Calculated properties

Within r²SCAN, Cd2Mg2SSe3 (No. 156) ((11-20) in-plane biaxial strain of -1%) is found to have a static dielectric constant of 7.9.
Within r²SCAN, HfH2S (Pmmn) is found to have a bulk modulus of 131 GPa.
Within r²SCAN, Sc5Pt6In (Immm) is found to have an interband ε2 (0.5 eV) of 124, an interband ε2 (0.75 eV) of 58, an interband ε2 (1 eV) of 29, an interband ε2 (1.25 eV) of 15, an interband ε2 (1.5 eV) of 10 and an interband ε2 (2 eV) of 7.3.
Within r²SCAN, the Mössbauer signal from 121Sb nuclei in titanium ruthenium antimonide Ti6RuSb2 (No. 189) is found to have an isomer shift against InSb (Sb) of 2.07 mm/s, a quadrupole coupling (Sb) of -2.60 mm/s, a field gradient Vzz (Sb) of 5.93 ×10²¹ V/m² and a field gradient's asymmetry (Sb) of 0.01.